Formula	Symmetry	Method	Remark	Magnetic moment [μB per formula unit]
tetragonal HfTi2O6	#136	r²SCAN	-	0.00
hexagonal Ti3Rh3Ga2Si	#189	r²SCAN	-	0.00
orthorhombic CsCuO2	#63	HSE	-	0.00
monoclinic CoBSe3	#12	r2SCAN+rVV10	-	0.37
tetragonal MnPdP	#129	HSE	-	2.48
orthorhombic PbPt2O4	#62	r²SCAN	-	0.00
tetragonal VFeF6	#132	PBE+U	another spin order may be lower	3.00
cubic NbV2O7	#205	r2SCAN+U	-	1.0
rhombohedral Rb2Ge2O3	#166	HSE	-	0.00
triclinic Cs4Co4O9	#1	r2SCAN+U	-	0.00
triclinic K5Ge2Se5	#2	r2SCAN+rVV10	-	0.00
trigonal LiCeCu2P2	#164	DFT-LDA	-	0.71
orthorhombic NiTe2O5	#62	r2SCAN+U	-	0.00
orthorhombic Mn2Fe3In3	#47	r²SCAN	another spin order may be lower	15.13
rhombohedral BiTeI	#160	r2SCAN+rVV10	-	0.00
trigonal Hf3Zr7TlC9Sb	#156	GGA-PBEsol	-	0.00
hexagonal TiCo6P4	#187	r²SCAN	-	4.01
Zn4Te3S	P-43m	r²SCAN	-	0.00
monoclinic P2O3	#14	r²SCAN	-	0.00
rhombohedral RbCeSe2	#166	MS1	other calculations of this phase find no net moment	1.00
tetragonal FeMnAl2	#123	WC	other calculations of this phase find no net moment	2.39
rhombohedral NiSnO3	#148	r2SCAN+U	-	0.00
orthorhombic CsCu5S3	#51	r²SCAN	-	0.00
cubic YTiF6	#225	WC	another spin order may be lower	1.00
NiO2	Pnnm	r²SCAN	-	0.00
triclinic SiTeS	#2	r2SCAN+rVV10	-	0.00
OsIrAl2	Fm-3m	r²SCAN	-	0.00
rhombohedral CoO	#160	TM	-	0.00
orthorhombic TiNbCoAl3	#38	GGA-PBE	another spin order may be lower	0.85
hexagonal NaTaO2	#187	r²SCAN	-	0.00
Y2CoZn	Pmn21	GGA-PBE	-	0.00
tetragonal LiRhH	#123	r²SCAN	-	0.00